CdZnS2 in R3m / LDA+U / conventional cell volume (hexagonal axes) 254.8 Å³ / number of formula units Z 3 / volume per atom 21.24 Å³
Sn3Ge3STe5 in Cm / WC / conventional cell volume 673.6 Å³ / number of formula units Z 2
CsLiZnF6 in P312 / DFT-LDA (remark: doubtful: it relaxed to a cell whose proportions differ from the given one's by over 8%) / conventional cell volume 130.3 Å³ / number of formula units Z 1 / volume per atom 14.47 Å³
ordered AlP₀.₅As₀.₅ in I-42d, No. 122 / hybrid DFT (HSE06) / conventional cell volume (16 atoms) 346.9 Å³
delta-Al₃Ni₂ / SevenNet-l3i5 (machine-learned potential) / conventional cell volume 69.04 Å³ / number of formula units Z 1
Re3B in Cmcm / DFT (r2SCAN) / conventional cell volume (Z = 4) 197.1 Å³ / volume per atom 12.32 Å³
CaNdNi₆ in R3m, No. 160 / DFT (r2SCAN) / conventional cell volume (hexagonal axes, Z = 9) 1040 Å³
Mg₃Hg₂SSe₄ in R3m, No. 160 / r²SCAN+SOC / conventional cell volume (hexagonal axes) 801.4 Å³ / number of formula units Z 3
Hg₆AsP₃Cl₄ in P1, No. 1 / rev-vdW-DF2 / conventional cell volume 385.4 Å³ / number of formula units Z 1
full-Heusler ScPd₂Sn / DFT (r2SCAN) / conventional cell volume 279.7 Å³ / number of formula units Z 4
Na₂InBiI₆ in R3, No. 146 / r²SCAN+D3(BJ) / conventional cell volume (hexagonal axes, 30 atoms) 1218 Å³
W₈NbMo in P-1, No. 2 / r²SCAN+SOC / conventional cell volume 160.6 Å³ / number of atoms in the cell 10
B2 RhAl / AM05 / conventional cell volume 26.20 Å³ / number of formula units Z 1
Mg2GeZn2O5 in R3m / DFT (PBEsol) / conventional cell volume (hexagonal axes, Z = 3) 377.0 Å³
HfSnSe4 in I-4 / DFT (PBE) / conventional cell volume 415.6 Å³ / number of atoms in the cell 12
KRbCdSnCl₆ in R3, No. 146 / HISS+SOC / conventional cell volume (hexagonal axes, Z = 3) 900.9 Å³
Td-WTe₂ / optB86b-vdW / conventional cell volume 312.5 Å³ / number of formula units Z 4
MgTaB₄ in P6/mmm, No. 191 / DFT (r2SCAN) / conventional cell volume 56.10 Å³ / number of formula units Z 1
Ba2SSe in R3m / DFT (r2SCAN) / conventional cell volume (hexagonal axes) 417.2 Å³ / number of formula units Z 3
wurtzite BAs in P6₃mc, No. 186 / DFT (PBEsol) / conventional cell volume (4 atoms) 54.45 Å³
Cd2Zr2Zn in I4/mmm / PET-MAD-S 1.6 (machine-learned potential) / conventional cell volume 200.2 Å³ / number of formula units Z 2 / volume per atom 20.02 Å³
Zr₃Mn₈Al in Cm, No. 8 / DFT (r2SCAN) / conventional cell volume 383.5 Å³ / number of atoms in the cell 24
BaNb2O6 in P-31m / DFT (r2SCAN) / conventional cell volume (9 atoms) 140.5 Å³
LiNiVO₄ in Imma, No. 74 / r²SCAN+U / conventional cell volume (28 atoms) 275.0 Å³
Nb₂Fe₃Co in R-3m, No. 166 / HSE03 (remark: doubtful) / conventional cell volume (hexagonal axes) 256.6 Å³ / number of atoms in the cell 18
TaW₂B₄ in Immm, No. 71 / PET-MAD-S 1.6 (machine-learned potential) / conventional cell volume (14 atoms) 137.5 Å³
GaAlPSb in Pmc2₁, No. 26 / DFT (r2SCAN) / conventional cell volume 195.8 Å³ / number of formula units Z 2
simple cubic Ge in Pm-3m, No. 221 / DFT (PBE) / conventional cell volume 20.06 Å³ / number of atoms in the cell 1
SeMoO6 in P4/mmm / PET-MAD-S 1.6 (machine-learned potential) / conventional cell volume 100.4 Å³ / number of atoms in the cell 8
Ti₄Cu₉Ag₃ in Pm-3m, No. 221 / DFT (r2SCAN) / conventional cell volume (Z = 1) 218.9 Å³
GaS in R-3m, No. 166 / r²SCAN+D3(BJ) / conventional cell volume (hexagonal axes, Z = 6) 259.0 Å³
Ba₄Se₂STe in Pmmm, No. 47 / MACE-MPA-0 (machine-learned potential) / conventional cell volume 303.9 Å³ / number of formula units Z 1